WLiNa₃O₅ in #2, for T = 300 K; r²SCAN; phonon frequency below which 50% of the heat is carried: 52 cm-1; phonon frequency below which 90% of the heat is carried: 215 cm-1
Ca6Co(CN2)2N3 in P21212, at 600 K; r²SCAN; phonon frequency below which 50% of the heat is carried: 77 cm-1; phonon frequency below which 90% of the heat is carried: 212 cm-1
SnTiO₄ in #8, for T = 600 K; r²SCAN; phonon frequency below which 50% of the heat is carried: 77 cm-1; phonon frequency below which 90% of the heat is carried: 213 cm-1
Ba3CaRu2O9 in P-3m1, at 600 K; r²SCAN; phonon frequency below which 50% of the heat is carried: 59 cm-1; phonon frequency below which 90% of the heat is carried: 274 cm-1
Be₂MgSe₃ in #9, for T = 600 K; r²SCAN; phonon frequency below which 50% of the heat is carried: 58 cm-1; phonon frequency below which 90% of the heat is carried: 148 cm-1
ThFeAsN in P4/nmm, at 300 K; r²SCAN; phonon frequency below which 50% of the heat is carried: 63 cm-1; phonon frequency below which 90% of the heat is carried: 386 cm-1
Nb5N6 in P63/mcm, at 300 K; r²SCAN; phonon frequency below which 50% of the heat is carried: 128 cm-1; phonon frequency below which 90% of the heat is carried: 239 cm-1
Cr₄InAuS₈ in #216, for T = 300 K; r²SCAN; phonon frequency below which 50% of the heat is carried: 85 cm-1; phonon frequency below which 90% of the heat is carried: 198 cm-1
BeZnSe₂ in #31, for T = 600 K; r²SCAN; phonon frequency below which 50% of the heat is carried: 50 cm-1; phonon frequency below which 90% of the heat is carried: 132 cm-1
Be₃P₂ (beryllium phosphide) in #137, for T = 600 K; r²SCAN; phonon frequency below which 50% of the heat is carried: 111 cm-1; phonon frequency below which 90% of the heat is carried: 219 cm-1
MoPO₄ in #63, for T = 600 K; r2SCAN+U; phonon frequency below which 50% of the heat is carried: 76 cm-1; phonon frequency below which 90% of the heat is carried: 184 cm-1
VMn₂O₅ in #15, for T = 600 K; r2SCAN+U; phonon frequency below which 50% of the heat is carried: 82 cm-1; phonon frequency below which 90% of the heat is carried: 351 cm-1